IrPt2Al4 (Cm) was studied in PBE, where its volume of the unit cell equals 247.1 Å³, its number of atoms in the cell equals 14 and its volume per atom equals 17.65 Å³.
La₂Ir₃RhGe₄ (P4̄m2, no. 115) was studied in r2SCAN, where its unit cell volume (Z = 1) equals 187.1 Å³.
La2Rh3Al9 (Cmcm) was studied in r2SCAN, where its unit-cell volume (Z = 4) equals 980.6 Å³ and its volume per atom equals 17.51 Å³.
Within r2SCAN, KLaNb4O12 (Pm) is found to have a volume of the unit cell (Z = 1) of 248.2 Å³ and a volume per atom of 13.79 Å³.
Within r²SCAN+rVV10, ordered W₀.₅Mo₀.₅S₀.₅Te₁.₅ (P2₁/m, no. 11) is found to have a unit cell volume (12 atoms) of 289.1 Å³ and a volume per atom of 24.10 Å³.
Within PBE, 2H-copper(I) gallium oxide is found to have a conventional cell volume (8 atoms) of 91.47 Å³ and a volume per atom of 11.43 Å³.
Within MACE-MPA-0 (machine-learned potential), In2GaAlS6 (R3) is found to have a cell volume V (hexagonal axes, 30 atoms) of 610.0 Å³.
PtPd₃Si₄ (Cmc2₁, no. 36) was studied in PET-OMat-S (machine-learned potential), where its unit cell volume (Z = 4) equals 484.5 Å³.
Within HSE06, chalcopyrite CuInSe2 (I-42d) is found to have a unit cell volume (16 atoms) of 398.1 Å³.
KTe₂O₆ (R3̄m, no. 166) was studied in r2SCAN, where its unit-cell volume (hexagonal axes) equals 828.4 Å³ and its number of formula units Z equals 6.
Within r2SCAN, CaZnP14 (Pnma) is found to have a conventional cell volume of 1309 Å³, a number of atoms in the cell of 64 and a volume per atom of 20.46 Å³.
Within r²SCAN+rVV10, K₂CeScSe₄ (P2/m, no. 10) is found to have a conventional cell volume of 227.9 Å³, a number of formula units Z of 1 and a volume per atom of 28.49 Å³.